According to r²SCAN, IrSbP (space group P2$_{1}$/c) has a volume of the conventional unit cell (12 atoms) of 223.8 Å³.
At the rVV10 level, hauerite (MnS2) (space group Pa-3) shows a volume of the conventional unit cell of 174.7 Å³ and a number of atoms in the cell of 12.
At the r²SCAN level, SnPb$_{5}$S$_{2}$Te$_{4}$ (space group Cm) shows a volume of the conventional unit cell (24 atoms) of 775.2 Å³.
According to GGA-PBEsol, Pb8SSe3Te4 (space group R-3m) has a volume of the conventional unit cell (hexagonal axes, 48 atoms) of 1460 Å³ and a volume per atom of 30.42 Å³.
According to r²SCAN, molybdenum sulfoselenide (MoSeS) (space group P$\bar{6}$m2) has a volume of the conventional unit cell (Z = 2) of 122.4 Å³ and a volume per atom of 20.40 Å³.
According to GGA-PBEsol, Ta6WMo (space group I4/mmm) has a volume of the conventional unit cell of 272.8 Å³ and a number of atoms in the cell of 16.
At the MACE-MPA-0 (machine-learned potential) level, ordered Ta$_{0.5}$Nb$_{0.5}$O$_{2}$ (space group Pmmm) shows a volume of the conventional unit cell of 145.6 Å³ and a number of atoms in the cell of 12.
At the GGA-PBEsol level, ordered Zn$_{0.5}$Cd$_{0.5}$S$_{0.75}$Se$_{0.25}$ (space group Pmm2) shows a volume of the conventional unit cell (8 atoms) of 181.2 Å³.
According to GGA-PBEsol, the Nb-Ti-Mo compound Nb$_{2}$TiMo (space group Cmm2) has a volume of the conventional unit cell (8 atoms) of 132.5 Å³ and a volume per atom of 16.56 Å³.
At the r²SCAN level, Pb$_{3}$CdSeTe$_{3}$ (space group Pmmm) shows a volume of the conventional unit cell (Z = 1) of 253.6 Å³.
According to r2SCAN+rVV10, K3AlS3 (space group C2/m) has a volume of the conventional unit cell of 780.4 Å³ and a number of formula units Z of 4.
According to r²SCAN, the Sr-Mg-Al compound Sr$_{2}$MgAl (space group R3m) has a volume of the conventional unit cell (hexagonal axes, 12 atoms) of 477.7 Å³ and a volume per atom of 39.81 Å³.